Computed values

Compound & Method & Double refraction at 248 nm calculated from HSE06 hybrid-functional bands & Index of refraction at λ = 248 nm (HSE06) \\
\hline
kesterite ZnAg₂GeS₄ & hybrid DFT (HSE06) & 0.175 & 2.92 \\